Computed values

compound  symmetry  case  theory  remark  result
Sr7Hf(BO3)6  R-3  interstitial hydrogen (H_{i})  r2SCAN with HSE06 band edges  -  transition level ε(+1/-1) measured from the VBM 3.55 eV; transition level ε(+1/-1) measured down from the CBM 2.58 eV
Cu2MoSe4  P-42m  tantalum incorporated on the molybdenum sublattice (TaMo)  r2SCAN+rVV10 with HSE06 band edges  -  transition level ε(0/-1) measured from the VBM 0.13 eV; transition level ε(0/-1) measured down from the CBM 1.22 eV
MgHg2Cd2Se5  I-4m2  cadmium vacancy (VCd)  HSE06 hybrid DFT  -  transition level ε(+2/-2) measured from the VBM 0.54 eV; transition level ε(+2/-2) measured down from the CBM 0.43 eV
α-cristobalite GeO2  -  native oxygen interstitial (O_{i})  r2SCAN with HSE06 band edges  -  transition level ε(-1/-2) measured from the VBM 3.66 eV; transition level ε(-1/-2) measured down from the CBM 1.79 eV
Tm4O4(BO3)Cl  P2_1/c  zirconium incorporated on the thulium sublattice (ZrTm), atomic position 4e: 0.07, 0.62, 0.41  HSE06 hybrid DFT  4f levels left out  transition level ε(-2/-3) measured from the VBM 6.20 eV; transition level ε(-2/-3) measured down from the CBM 0.33 eV
amorphous ZrO2  -  interstitial ruthenium (Ru_{i}), arithmetic mean over sites  r2SCAN meta-GGA  the same calculation in HSE06 failed its lab check; a learned potential made the glass  transition level ε(+4/+3) measured from the VBM 0.99 eV; transition level ε(+3/+2) measured from the VBM 1.55 eV; transition level ε(+2/+1) measured from the VBM 2.60 eV; transition level ε(+1/0) measured from the VBM 2.63 eV; transition level ε(+2/0) measured from the VBM 2.61 eV
AgIn(SO4)2  C2/m  tin incorporated on the indium sublattice (SnIn)  DD-RSH-CAM  -  transition level ε(+1/-1) measured from the VBM 4.53 eV; transition level ε(+1/-1) measured down from the CBM 2.55 eV
NbO(AsO4)  P4/n  fluorine incorporated on the oxygen sublattice (FO), Wyckoff 2c, x = 0.25, y = 0.25, z = 0.73  r2SCAN with HSE06 band edges  further charges may be stable  transition level ε(+1/0) measured from the VBM 4.02 eV